Simulation summary

* MgAg$_5$Ga$_6$ in C2/m, monoclinic: r²SCAN spectral width of the indefinite-permittivity range 0.00 eV, average interband ε₂ between 800 and 2500 nm 49
* O$_{60}$Sr$_{20}$Ti$_{20}$ glass, hydrogen interstitial, averaged over sites, E$_F$ = E$_{VBM}$, relative to H$_2$ molecules: r²SCAN (remark: the same calculation in HSE06 failed its lab check; a learned potential made the glass) formation energy of the +1 charge state -2.57 eV, formation energy of the 0 charge state 0.63 eV, formation energy of the -1 charge state 3.49 eV
* CsNaLiP in R3m, rhombohedral: r²SCAN+rVV10 energy above the convex hull 62 meV/atom, E$_{coh}$ 2.26 eV per atom, density 2.68 g cm⁻³
* TlScSe$_2$ in P6$_3$/mmc, hexagonal: r²SCAN+rVV10 average QTAIM charge of Tl 0.57 e, average QTAIM charge of Sc 1.80 e, average QTAIM charge of Se -1.19 e